At the harmonic phonons in HSE06 (as a correction to r2SCAN's) level, rhombohedral Cd2GeO4 (cadmium orthogermanate) (R-3, no. 148) (remark: relaxed again to a volume 11% larger than its try's) shows a vibrational contribution to the entropy at T = 298 K at the HSE06 level of 177.1 J/(mol K), a HSE06 harmonic constant-volume heat capacity CV at 298 K of 135.8 J/(mol K), a first phononic band gap edge ratio ω_top/ω_bottom from HSE06 (1 when there is no gap) of 1.11, a HSE06 highest zone-center phonon frequency without the non-analytical correction of 796 1/cm, a frequency of the most unstable phonon mode in HSE06 (negative, or 0 if all modes are stable) of 0 1/cm and a wavenumber of the lowest-lying q = 0 optical phonon at the HSE06 level (negative for an unstable mode) of 37 1/cm.
According to harmonic phonons in HSE06 (as a correction to r2SCAN's, with PBEsol's Born charges), orthorhombic Gd5Y3O12 (I212121, no. 24) has a vibrational contribution to the entropy at T = 298 K at the HSE06 level of 438 J/(mol K), a HSE06 harmonic constant-volume heat capacity CV at 298 K of 410 J/(mol K), a first phononic band gap edge ratio ω_top/ω_bottom from HSE06 (1 when there is no gap) of 1.03, a HSE06 highest zone-center phonon frequency without the non-analytical correction of 579 1/cm, a frequency of the most unstable phonon mode in HSE06 (negative, or 0 if all modes are stable) of 0 1/cm and a wavenumber of the lowest-lying q = 0 optical phonon at the HSE06 level (negative for an unstable mode) of 97 1/cm.
According to harmonic phonons in HSE06 (as a correction to r2SCAN's), BiZrO4 (P-1) has a vibrational contribution to the entropy at T = 298 K at the HSE06 level of 128.4 J/(mol K), a HSE06 harmonic constant-volume heat capacity CV at 298 K of 118.2 J/(mol K), a first phononic band gap edge ratio ω_top/ω_bottom from HSE06 (1 when there is no gap) of 1.02, a HSE06 highest zone-center phonon frequency without the non-analytical correction of 738 1/cm, a frequency of the most unstable phonon mode in HSE06 (negative, or 0 if all modes are stable) of 0 1/cm and a wavenumber of the lowest-lying q = 0 optical phonon at the HSE06 level (negative for an unstable mode) of 59 1/cm.
According to harmonic phonons in HSE06 (as a correction to r2SCAN's, with PBEsol+U's Born charges), La3FeO6 (Cmc21) has a vibrational contribution to the entropy at T = 298 K at the HSE06 level of 236 J/(mol K), a HSE06 harmonic constant-volume heat capacity CV at 298 K of 207 J/(mol K), a first phononic band gap edge ratio ω_top/ω_bottom from HSE06 (1 when there is no gap) of 1.06, a HSE06 highest zone-center phonon frequency without the non-analytical correction of 653 1/cm, a frequency of the most unstable phonon mode in HSE06 (negative, or 0 if all modes are stable) of 0 1/cm and a wavenumber of the lowest-lying q = 0 optical phonon at the HSE06 level (negative for an unstable mode) of 68 1/cm.
According to harmonic phonons in HSE06 (with PBEsol+U's Born charges), K3EuV2O8 (P21/m) has a vibrational contribution to the entropy at T = 298 K at the HSE06 level of 368 J/(mol K), a HSE06 harmonic constant-volume heat capacity CV at 298 K of 276 J/(mol K), a first phononic band gap edge ratio ω_top/ω_bottom from HSE06 (1 when there is no gap) of 1.19, a HSE06 highest zone-center phonon frequency without the non-analytical correction of 947 1/cm, a frequency of the most unstable phonon mode in HSE06 (negative, or 0 if all modes are stable) of 0 1/cm and a wavenumber of the lowest-lying q = 0 optical phonon at the HSE06 level (negative for an unstable mode) of 41 1/cm.
At the harmonic phonons in HSE06 (as a correction to r2SCAN's) level, rhombohedral Cu3Mg2SbO6 (R-3c, no. 167) shows a vibrational contribution to the entropy at T = 298 K at the HSE06 level of 238 J/(mol K), a HSE06 harmonic constant-volume heat capacity CV at 298 K of 228 J/(mol K), a first phononic band gap edge ratio ω_top/ω_bottom from HSE06 (1 when there is no gap) of 1.01, a HSE06 highest zone-center phonon frequency without the non-analytical correction of 771 1/cm, a frequency of the most unstable phonon mode in HSE06 (negative, or 0 if all modes are stable) of 0 1/cm and a wavenumber of the lowest-lying q = 0 optical phonon at the HSE06 level (negative for an unstable mode) of 52 1/cm.
According to harmonic phonons in HSE06 (as a correction to r2SCAN's, with PBEsol+U's Born charges), Mg3NiO4 (Pm-3m) has a vibrational contribution to the entropy at T = 298 K at the HSE06 level of 116.8 J/(mol K), a HSE06 harmonic constant-volume heat capacity CV at 298 K of 149.6 J/(mol K), a first phononic band gap edge ratio ω_top/ω_bottom from HSE06 (1 when there is no gap) of 1, a HSE06 highest zone-center phonon frequency without the non-analytical correction of 542 1/cm, a frequency of the most unstable phonon mode in HSE06 (negative, or 0 if all modes are stable) of 0 1/cm and a wavenumber of the lowest-lying q = 0 optical phonon at the HSE06 level (negative for an unstable mode) of 227 1/cm.
According to harmonic phonons in HSE06 (as a correction to r2SCAN's), orthorhombic La2WN3 (Immm, no. 71) has a vibrational contribution to the entropy at T = 298 K at the HSE06 level of 156.0 J/(mol K), a HSE06 harmonic constant-volume heat capacity CV at 298 K of 124.8 J/(mol K), a first phononic band gap edge ratio ω_top/ω_bottom from HSE06 (1 when there is no gap) of 1, a HSE06 highest zone-center phonon frequency without the non-analytical correction of 647 1/cm, a frequency of the most unstable phonon mode in HSE06 (negative, or 0 if all modes are stable) of 0 1/cm and a wavenumber of the lowest-lying q = 0 optical phonon at the HSE06 level (negative for an unstable mode) of 109 1/cm.
According to harmonic phonons in HSE06 (as a correction to r2SCAN's), rhombohedral Ba2La2ZnW2O12 (R-3, no. 148) has a vibrational contribution to the entropy at T = 298 K at the HSE06 level of 464 J/(mol K), a HSE06 harmonic constant-volume heat capacity CV at 298 K of 380 J/(mol K), a first phononic band gap edge ratio ω_top/ω_bottom from HSE06 (1 when there is no gap) of 1.08, a HSE06 highest zone-center phonon frequency without the non-analytical correction of 858 1/cm, a frequency of the most unstable phonon mode in HSE06 (negative, or 0 if all modes are stable) of 0 1/cm and a wavenumber of the lowest-lying q = 0 optical phonon at the HSE06 level (negative for an unstable mode) of 79 1/cm.
At the harmonic phonons in HSE06 (as a correction to r2SCAN's) level, orthorhombic Li5YS4 (Immm, no. 71) shows a vibrational contribution to the entropy at T = 298 K at the HSE06 level of 236 J/(mol K), a HSE06 harmonic constant-volume heat capacity CV at 298 K of 217 J/(mol K), a first phononic band gap edge ratio ω_top/ω_bottom from HSE06 (1 when there is no gap) of 1, a HSE06 highest zone-center phonon frequency without the non-analytical correction of 424 1/cm, a frequency of the most unstable phonon mode in HSE06 (negative, or 0 if all modes are stable) of 0 1/cm and a wavenumber of the lowest-lying q = 0 optical phonon at the HSE06 level (negative for an unstable mode) of 120 1/cm.
According to HSE06, harmonic, monoclinic Ba4SrFeOs2O12 (C2/m, no. 12) has a vibrational contribution to the entropy at T = 298 K at the HSE06 level of 534 J/(mol K), a first phononic band gap edge ratio ω_top/ω_bottom from HSE06 (1 when there is no gap) of 1.06, a HSE06 highest zone-center phonon frequency without the non-analytical correction of 828 1/cm, a frequency of the most unstable phonon mode in HSE06 (negative, or 0 if all modes are stable) of 0 1/cm, a wavenumber of the lowest-lying q = 0 optical phonon at the HSE06 level (negative for an unstable mode) of 45 1/cm and an average phonon frequency (HSE06) of 292 1/cm.
According to harmonic phonons in HSE06 (as a correction to r2SCAN's), wurtzite beryllium oxide (BeO) (P63mc, no. 186) has a vibrational contribution to the entropy at T = 298 K at the HSE06 level of 13.4 J/(mol K), a HSE06 harmonic constant-volume heat capacity CV at 298 K of 24.8 J/(mol K), a first phononic band gap edge ratio ω_top/ω_bottom from HSE06 (1 when there is no gap) of 1.07, a HSE06 highest zone-center phonon frequency without the non-analytical correction of 898 1/cm, a frequency of the most unstable phonon mode in HSE06 (negative, or 0 if all modes are stable) of 0 1/cm and a wavenumber of the lowest-lying q = 0 optical phonon at the HSE06 level (negative for an unstable mode) of 340 1/cm. Measurements on it find a standard entropy of 13.8 J/(mol K) (298 K), a heat capacity of 25.8 J/(mol K) (alpha, 300 K) and a highest zone-centre phonon of 1097 cm⁻¹ (bromellite, Raman).
At the harmonic phonons in HSE06 (with PBEsol+U's Born charges) level, monoclinic LuMoO4 (C2/c, no. 15) shows a vibrational contribution to the entropy at T = 298 K at the HSE06 level of 118.2 J/(mol K), a HSE06 harmonic constant-volume heat capacity CV at 298 K of 113.4 J/(mol K), a first phononic band gap edge ratio ω_top/ω_bottom from HSE06 (1 when there is no gap) of 1.05, a HSE06 highest zone-center phonon frequency without the non-analytical correction of 832 1/cm, a frequency of the most unstable phonon mode in HSE06 (negative, or 0 if all modes are stable) of 0 1/cm and a wavenumber of the lowest-lying q = 0 optical phonon at the HSE06 level (negative for an unstable mode) of 109 1/cm.
At the harmonic phonons in HSE06 (as a correction to r2SCAN's) level, antifluorite Mg2Ge (Fm-3m) shows a vibrational contribution to the entropy at T = 298 K at the HSE06 level of 87.9 J/(mol K), a HSE06 harmonic constant-volume heat capacity CV at 298 K of 69.0 J/(mol K), a first phononic band gap edge ratio ω_top/ω_bottom from HSE06 (1 when there is no gap) of 1, a HSE06 highest zone-center phonon frequency without the non-analytical correction of 259 1/cm, a frequency of the most unstable phonon mode in HSE06 (negative, or 0 if all modes are stable) of 0 1/cm and a wavenumber of the lowest-lying q = 0 optical phonon at the HSE06 level (negative for an unstable mode) of 218 1/cm. In the lab, it shows a standard entropy of 20.67 cal/(mol K) (298 K) and a heat capacity of 16.62 cal/(mol K) (298 K).
According to harmonic phonons in HSE06 (as a correction to r2SCAN's, with PBEsol+U's Born charges), orthorhombic VO (vanadium monoxide) (Pmmn, no. 59) has a vibrational contribution to the entropy at T = 298 K at the HSE06 level of 33.8 J/(mol K), a HSE06 harmonic constant-volume heat capacity CV at 298 K of 39.0 J/(mol K), a first phononic band gap edge ratio ω_top/ω_bottom from HSE06 (1 when there is no gap) of 1.16, a HSE06 highest zone-center phonon frequency without the non-analytical correction of 479 1/cm, a frequency of the most unstable phonon mode in HSE06 (negative, or 0 if all modes are stable) of 0 1/cm and a wavenumber of the lowest-lying q = 0 optical phonon at the HSE06 level (negative for an unstable mode) of 197 1/cm. When VO (B1, Fm-3m) is measured, the standard entropy is 38.9 J/(mol K) (298 K). When VO (Fm-3m) is measured, the heat capacity is 10.86 cal/(mol K) (298 K).
According to harmonic phonons in HSE06 (as a correction to r2SCAN's), Zr3GeO8 (I-42m) has a vibrational contribution to the entropy at T = 298 K at the HSE06 level of 203 J/(mol K), a HSE06 harmonic constant-volume heat capacity CV at 298 K of 218 J/(mol K), a first phononic band gap edge ratio ω_top/ω_bottom from HSE06 (1 when there is no gap) of 1.02, a HSE06 highest zone-center phonon frequency without the non-analytical correction of 777 1/cm, a frequency of the most unstable phonon mode in HSE06 (negative, or 0 if all modes are stable) of 0 1/cm and a wavenumber of the lowest-lying q = 0 optical phonon at the HSE06 level (negative for an unstable mode) of 129 1/cm.